First-principles data

r²SCAN gives HfNb₃ intermetallic in Fm3̄m a cell volume per atom of 18.9 Å³/atom.
r²SCAN+rVV10 and PBEsol predicts that the rubidium gadolinium selenide RbGdSe₂ in R3̄m has an optical dielectric constant of 5.81, a vibrational part of the static dielectric constant of 6.30, a refractive index (RI) of 2.41, a birefringence Δn of 0.375, an optical reflectivity at photon energies below Eg of 0.171 and an electronic part of the polarisability (αel) of 18.1 Å³ per formula unit.
r²SCAN+rVV10 shifted to the HSE06 gap predicts that the rubidium potassium thallium chloride RbK₂Tl₂Cl₅ in Immm has a photon energy at which the direct absorption coefficient reaches 1 μm⁻¹ of 4.30 eV, a calculated absorption onset relative to the band gap of 0.00 eV, a photon energy at which the direct absorption coefficient reaches 10 μm⁻¹ of 4.66 eV, an optical absorption coefficient for vertical transitions at a wavelength of 589 nm of 0.00 per μm and a photovoltaic efficiency limit of a 0.5 μm film from direct optical transitions of 0.0 %.
r²SCAN gives Ca₅Te₃O₁₄ in Cmce an electron Fröhlich parameter αe of 2.91, a polaron binding energy E_pol (electron) of 152 meV, a polaron-renormalized electron effective mass of 0.95 m_e and an average longitudinal optical (LO) phonon energy of 50 meV.
r²SCAN gives Y₂PtAl₆ intermetallic in P3̄m1 an average net Bader charge per Y atom of 1.51 e, an average net Bader charge per Pt atom of -3.49 e and an average net Bader charge per Al atom of 0.08 e.
r²SCAN+rVV10 gives melt-quenched amorphous C₉H₂₈Si₆₃ (density 2.246 g/cm³) (remark: a learned potential made the glass) a modulus of elasticity in tension of 98.149 GPa, a mean coordination of 4.021, a mean bond distance of 2.278 Å, an E_form of 0.179 eV/atom and a mean normal stress (positive in compression) of 4.230 GPa.
r²SCAN predicts that Ca5PbS6 in C2/m has a calculated minimum direct band gap with spin-orbit coupling of 3.11 eV.
r²SCAN predicts that the palladium gold sulfide Pd₈Au₂S in P1̄ has an EFG tensor eigenvalue Vzz for S of 0.53 ×10²¹ V/m², an asymmetry parameter of the electric field gradient at S of 0.72, a magnitude of e²qQ/h at the S site of 0.884 MHz and a highest S NQR frequency of 0.478 MHz.